Simulation summary

1. Ru-Al-Sn compound Ru<sub>2</sub>AlSn in P4/mmm, no. 123: r2SCAN meta-GGA d<sub>NN</sub>(Ru–Al) 2.64 Å, d<sub>NN</sub>(Ru–Sn) 2.72 Å
2. SrCaSiO4 in P21/m: r2SCAN meta-GGA d<sub>NN</sub>(Si–O) 1.62 Å, d<sub>NN</sub>(Ca–O) 2.32 Å, d<sub>NN</sub>(Sr–O) 2.49 Å
3. cobalt sulfide CoS in P6<sub>3</sub>/m, no. 176: r2SCAN meta-GGA d<sub>NN</sub>(Co–S) 2.18 Å
4. BiInO3 in C2/c: r2SCAN meta-GGA d<sub>NN</sub>(In–O) 2.13 Å, d<sub>NN</sub>(Bi–O) 2.16 Å
5. Ti5RuRh4 in P4/mmm: r2SCAN meta-GGA d<sub>NN</sub>(Ti–Rh) 2.67 Å, d<sub>NN</sub>(Ti–Ru) 2.67 Å
6. thallium actinium plutonium sulfide Tl<sub>2</sub>AcPuS<sub>4</sub> in P2/m, no. 10: r2SCAN+rVV10 d<sub>NN</sub>(Pu–S) 2.83 Å, d<sub>NN</sub>(Ac–S) 2.96 Å, d<sub>NN</sub>(Tl–S) 3.21 Å
7. YPtIn2 in Cmcm: r2SCAN meta-GGA d<sub>NN</sub>(Pt–In) 2.75 Å, d<sub>NN</sub>(Y–Pt) 3.01 Å
8. ordered Ba<sub>2</sub>Sb<sub>0.5</sub>P<sub>0.5</sub> in P4/mmm, no. 123: r2SCAN+rVV10 d<sub>NN</sub>(Ba–P) 3.33 Å, d<sub>NN</sub>(Ba–Sb) 3.53 Å
9. magnesium lead arsenide MgPb<sub>2</sub>As<sub>2</sub> in Cmc2<sub>1</sub>, no. 36: r2SCAN+rVV10 d<sub>NN</sub>(Mg–As) 2.61 Å, d<sub>NN</sub>(Pb–As) 2.87 Å
10. Rh-Zn-Sn compound RhZnSn<sub>4</sub> in I4/mcm, no. 140: r2SCAN meta-GGA d<sub>NN</sub>(Rh–Zn) 2.82 Å, d<sub>NN</sub>(Rh–Sn) 2.86 Å
11. sodium lutetium molybdenum oxide NaLuMo<sub>2</sub>O<sub>8</sub> in I-4, no. 82: r2SCAN meta-GGA d<sub>NN</sub>(Mo–O) 1.78 Å, d<sub>NN</sub>(Lu–O) 2.33 Å, d<sub>NN</sub>(Na–O) 2.44 Å
12. Ta<sub>3</sub>CSb in Cmcm, no. 63: r2SCAN meta-GGA d<sub>NN</sub>(Ta–C) 2.12 Å, d<sub>NN</sub>(Ta–Sb) 2.86 Å
13. Rb<sub>2</sub>Pt(IO<sub>3</sub>)<sub>6</sub> in R-3, no. 148: r2SCAN meta-GGA d<sub>NN</sub>(I–O) 1.80 Å, d<sub>NN</sub>(Pt–O) 2.00 Å, d<sub>NN</sub>(Rb–O) 2.91 Å
14. scandium osmium boride ScOs<sub>3</sub>B<sub>4</sub> in Cmcm, no. 63: r2SCAN meta-GGA minimum B–B interatomic distance 2.03 Å, d<sub>NN</sub>(Os–B) 2.19 Å, d<sub>NN</sub>(Sc–B) 2.59 Å
15. SrLa3Fe4O12 in Pm: r2SCAN+U d<sub>NN</sub>(Fe–O) 1.96 Å, d<sub>NN</sub>(La–O) 2.41 Å, d<sub>NN</sub>(Sr–O) 2.50 Å
16. Ba-Au-Al compound Ba<sub>2</sub>Au<sub>3</sub>Al<sub>5</sub> in Ibam, no. 72: r2SCAN meta-GGA d<sub>NN</sub>(Au–Al) 2.64 Å, d<sub>NN</sub>(Ba–Al) 3.46 Å
17. Ba2IrPt3Ge4 in P-4m2: r2SCAN meta-GGA d<sub>NN</sub>(Pt–Ge) 2.54 Å, d<sub>NN</sub>(Ir–Ge) 2.55 Å, d<sub>NN</sub>(Ba–Pt) 3.40 Å
18. hafnium manganese phosphide HfMn<sub>4</sub>P<sub>2</sub> in P4<sub>2</sub>/mnm, no. 136: r2SCAN meta-GGA d<sub>NN</sub>(Mn–P) 2.29 Å, d<sub>NN</sub>(Hf–P) 2.79 Å
19. Sr-Rh-Ir-Ga compound Sr<sub>2</sub>RhIr<sub>3</sub>Ga<sub>4</sub> in P-4m2, no. 115: r2SCAN meta-GGA d<sub>NN</sub>(Ir–Ga) 2.49 Å, d<sub>NN</sub>(Rh–Ga) 2.49 Å, d<sub>NN</sub>(Sr–Rh) 3.26 Å
20. mercury tin fluoride Hg<sub>12</sub>SnF<sub>7</sub> in P1, no. 1: r2SCAN+rVV10 d<sub>NN</sub>(Sn–F) 1.93 Å, d<sub>NN</sub>(Hg–F) 2.21 Å, minimum Hg–Hg interatomic distance 2.67 Å
21. Li3CrO4 in P212121: r2SCAN+U d<sub>NN</sub>(Cr–O) 1.70 Å, d<sub>NN</sub>(Li–O) 1.92 Å
22. Sn3BrF5 in P21/c: r2SCAN meta-GGA d<sub>NN</sub>(Sn–F) 2.11 Å, d<sub>NN</sub>(Sn–Br) 3.24 Å
23. V-Pd-Sn compound VPd<sub>9</sub>Sn<sub>2</sub> in P4/mmm, no. 123: r2SCAN meta-GGA minimum Pd–Pd interatomic distance 2.73 Å, d<sub>NN</sub>(V–Pd) 2.73 Å, d<sub>NN</sub>(Pd–Sn) 2.80 Å
24. Ge<sub>2</sub>Te<sub>2</sub>S in Cmc2<sub>1</sub>, no. 36: r2SCAN+rVV10 d<sub>NN</sub>(Ge–S) 2.34 Å, d<sub>NN</sub>(Ge–Te) 2.79 Å
25. Cr2FeIr3 in Cmmm: r2SCAN meta-GGA d<sub>NN</sub>(Fe–Ir) 2.63 Å, d<sub>NN</sub>(Cr–Ir) 2.65 Å
26. bismuth ruthenium oxide Bi<sub>4</sub>Ru<sub>2</sub>O<sub>11</sub> in P-1, no. 2: r2SCAN meta-GGA d<sub>NN</sub>(Ru–O) 1.86 Å, d<sub>NN</sub>(Bi–O) 2.10 Å
27. SrGeBi in Cmcm, no. 63: r2SCAN+rVV10 minimum Ge–Ge interatomic distance 2.56 Å, d<sub>NN</sub>(Sr–Ge) 3.25 Å, minimum Bi–Bi interatomic distance 3.28 Å
28. Hf-Pd-Ga compound Hf<sub>4</sub>Pd<sub>7</sub>Ga<sub>6</sub> in Im-3m, no. 229: r2SCAN meta-GGA d<sub>NN</sub>(Pd–Ga) 2.56 Å, d<sub>NN</sub>(Hf–Pd) 2.91 Å
29. C<sub>9</sub>H<sub>10</sub>N<sub>2</sub>O<sub>4</sub> in P-1, no. 2: r2SCAN+rVV10 d<sub>NN</sub>(H–N) 1.01 Å, d<sub>NN</sub>(H–O) 1.02 Å, d<sub>NN</sub>(C–H) 1.08 Å, d<sub>NN</sub>(O–N) 1.23 Å, d<sub>NN</sub>(C–O) 1.24 Å, d<sub>NN</sub>(C–N) 1.34 Å
30. Ca-Mg-Ag compound Ca<sub>6</sub>MgAg in I4/mmm, no. 139: r2SCAN meta-GGA d<sub>NN</sub>(Ca–Ag) 3.31 Å, d<sub>NN</sub>(Ca–Mg) 3.31 Å, minimum Ca–Ca interatomic distance 3.79 Å
31. Pd-Ag-Bi compound Pd<sub>14</sub>AgBi in P4/mmm, no. 123: r2SCAN meta-GGA minimum Pd–Pd interatomic distance 2.76 Å, d<sub>NN</sub>(Pd–Ag) 2.80 Å, d<sub>NN</sub>(Pd–Bi) 2.80 Å
32. cobalt nickel indium boride CoNi<sub>2</sub>InB in P4/mmm, no. 123: r2SCAN meta-GGA d<sub>NN</sub>(Co–B) 1.93 Å, d<sub>NN</sub>(Ni–B) 1.94 Å, d<sub>NN</sub>(Ni–In) 2.74 Å